First-principles data

We ran PET-OMat-S (machine-learned potential) on rhombohedral Zr$_{2}$IrRh$_{3}$ in R$\bar{3}$m and found that its elastic stiffness coefficient c$_{44}$ is 84.24 GPa, its ν$_{H}$ is 0.305, its longitudinal wave velocity of the polycrystalline aggregate is 5.395 km s⁻¹, its transverse sound velocity v$_{t}$ of the polycrystalline aggregate is 2.857 km s⁻¹ and its Θ$_{D}$ (elastic) is 371.7 K. We ran PBEsol on tetragonal NiCo$_{6}$Ag in P4/mmm and found that its elastic stiffness coefficient c$_{44}$ is 136.8 GPa, its ν$_{H}$ is 0.302, its longitudinal wave velocity of the polycrystalline aggregate is 5.972 km s⁻¹, its transverse sound velocity v$_{t}$ of the polycrystalline aggregate is 3.178 km s⁻¹ and its Θ$_{D}$ (elastic) is 472.5 K. When cubic Cd$_{6}$HfO$_{8}$ in Fm$\bar{3}$m is calculated with HISS, the elastic stiffness coefficient c$_{44}$ is 58.21 GPa, the ν$_{H}$ is 0.332, the longitudinal wave velocity of the polycrystalline aggregate is 5.082 km s⁻¹, the transverse sound velocity v$_{t}$ of the polycrystalline aggregate is 2.548 km s⁻¹ and the Θ$_{D}$ (elastic) is 356.5 K. When tetragonal Cu$_{4}$TiTe$_{4}$ in I$\bar{4}$2m is calculated with PBEsol, the elastic stiffness coefficient c$_{44}$ is 33.45 GPa, the highest zone-center phonon frequency of the computed cell is 282.4 1/cm, the ν$_{H}$ is 0.302, the longitudinal wave velocity of the polycrystalline aggregate is 3.960 km s⁻¹, the transverse sound velocity v$_{t}$ of the polycrystalline aggregate is 2.108 km s⁻¹ and the Θ$_{D}$ (elastic) is 246.8 K. When tetragonal Au$_{3}$BiTe$_{4}$ in I4/mmm is calculated with PET-MAD-S 1.6 (machine-learned potential), the elastic stiffness coefficient c$_{44}$ is 18.62 GPa, the ν$_{H}$ is 0.319, the longitudinal wave velocity of the polycrystalline aggregate is 3.072 km s⁻¹, the transverse sound velocity v$_{t}$ of the polycrystalline aggregate is 1.583 km s⁻¹ and the Θ$_{D}$ (elastic) is 176.7 K. We ran PET-OMat-S+D3(BJ) (machine-learned potential) on tetragonal BeZn$_{4}$Se$_{5}$ in I$\bar{4}$ and found that its elastic stiffness coefficient c$_{44}$ is 43.09 GPa, its ν$_{H}$ is 0.292, its longitudinal wave velocity of the polycrystalline aggregate is 4.560 km s⁻¹, its transverse sound velocity v$_{t}$ of the polycrystalline aggregate is 2.472 km s⁻¹ and its Θ$_{D}$ (elastic) is 296.2 K. When Mg6PtAg in I4/mmm is calculated with PET-OMat-S (machine-learned potential), the elastic stiffness coefficient c$_{44}$ is 51.47 GPa, the ν$_{H}$ is 0.292, the longitudinal wave velocity of the polycrystalline aggregate is 4.190 km s⁻¹, the transverse sound velocity v$_{t}$ of the polycrystalline aggregate is 2.270 km s⁻¹ and the Θ$_{D}$ (elastic) is 280.1 K. When tetragonal La$_{2}$Ni$_{3}$MnGa$_{4}$ in P$\bar{4}$m2 is calculated with PET-OMat-S (machine-learned potential), the elastic stiffness coefficient c$_{44}$ is 29.48 GPa, the ν$_{H}$ is 0.384, the longitudinal wave velocity of the polycrystalline aggregate is 4.002 km s⁻¹, the transverse sound velocity v$_{t}$ of the polycrystalline aggregate is 1.740 km s⁻¹ and the Θ$_{D}$ (elastic) is 223.3 K.